Calculated properties

compound, space group, theory, result
SrTl₂, P6₃/mmc, r2SCAN+rVV10, conventional cell volume (6 atoms) 183.9 Å³
CsKNb2O6, P4/mmm, DFT-PBEsol, volume of the unit cell 132.2 Å³; number of formula units Z 1